HSE06 run on amorphous Si2N2O, Pt on Si's site, mean over sites (remark: this method missed its lab check in oxides; a learned potential made the glass) finished: unrelaxed charge transition level from E_VBM, 0 → -1 in the 0 geometry = 2.91 eV, vertical charge transition level below the CBM, charge 0 to -1 = 1.78 eV, unrelaxed charge transition level from E_VBM, -1 → 0 in the -1 geometry = 0.68 eV, vertical charge transition level below the CBM, charge -1 to 0 = 4.01 eV, unrelaxed charge transition level from E_VBM, -1 → -2 in the -1 geometry = 3.90 eV, vertical charge transition level below the CBM, charge -1 to -2 = 0.79 eV
r2SCAN run on spinel zinc indate [Fd-3m] finished: shear modulus G = 64.5 GPa, Young's modulus = 170 GPa, ν = 0.32, density = 6.71 g cm⁻³, bulk modulus = 157 GPa, universal elastic anisotropy (A_U) = 0.21
PBEsol run on ordered NaIn0.5Al0.5Se0.5S1.5 [P1] finished: atomic volume = 25 Å³ per atom
r2SCAN run on KBaPb2Hf2TiTaS12 [P1] finished: bulk modulus K = 72 GPa
r2SCAN run on half-Heusler LiAlSi (remark: signs depend on the cell's orientation) finished: frequency-doubling coefficient d14 = -63.8 pm/V
AM05 run on CaMnSb2 [P4/nmm] finished: magnetic moment per atom = 0.0 μ_B/atom
CCSD(T) embedded in RPA+ run on hafnium(IV) oxide (HfO2), hydrogen hopping between interstitial positions, polar orthorhombic, singly positive (remark: this method missed its lab check) finished: barrier height for migration in the [0 0 1] direction = 0.92 eV
r2SCAN run on BaIn2Al2 [I4/mmm] finished: magnetic moment per atom = 0.0 μ_B/atom